We ran r2SCAN+rVV10 on PdWS₂Se₂ (C2/m, No. 12) and found that its mean distance from the Pd site to its 6 nearest neighbours is 2.514 Å.